First-principles data

rhombohedral NaBiSn2O6 (R3, rhombohedral) / SevenNet-0 (machine-learned potential) / unit cell volume (hexagonal axes, 30 atoms): 404.4 Å³ / volume per atom: 13.48 Å³
cubic potassium hexafluoroaluminate (Fm-3m, cubic) / r2SCAN meta-GGA / unit cell volume (40 atoms): 624.4 Å³
tetragonal LaCoSi (P4/nmm, tetragonal) / r2SCAN meta-GGA / unit cell volume: 121.4 Å³ / number of formula units Z: 2
MgCd2Te3 (P3m1) / PET-OMAD-S (machine-learned potential) / unit cell volume: 407.4 Å³ / number of atoms in the cell: 12